First-principles data

With r²SCAN+rVV10, we obtain for C₄H₁₂N₂NiO₆S₂ (P2₁/c) (remark: without LO-TO splitting) a top zone-centre optical mode of 3493 cm⁻¹.
With DFT (r2SCAN), we obtain for gold aluminum germanide (Au₆AlGe₂) (C2/m) a C44 of 7.4 GPa, a C55 of 20.3 GPa, a C66 of 25.8 GPa, a C15 of -18.0 GPa, a C25 of -5.5 GPa and a C35 of -4.2 GPa.
With r²SCAN+rVV10, we obtain for magnesium mercury zinc selenide (Mg₃₄HgZnSe₃₆) (P3̄m1) a net magnetization of 0.00 μB per atom.
With MACE-MPA-0 (machine-learned potential), we obtain for barium silver antimonide (BaAg₄Sb₂) (R3̄m) an elastic stiffness c44 of 7.50 GPa, a Poisson's ratio νH in the Hill approximation of 0.402, a longitudinal acoustic velocity (polycrystalline average) of 2.765 km/s, a transverse acoustic velocity vT in polycrystalline form of 1.118 km/s and a ΘD (elastic) of 128.7 K.